formula  symmetry  theory  result
Sc6Si2SbSe3  C2/m, no. 12  r2SCAN  average QTAIM charge of Sc 1.61 e; average QTAIM charge of Si -1.92 e; average QTAIM charge of Sb -1.57 e; average QTAIM charge of Se -1.42 e
CoNi2  Cmcm  r2SCAN  worst-axis resistivity scaling figure of merit ρ_0 × λ 7.16 ×10⁻¹⁶ Ω m²; degree of transport spin polarisation 59 %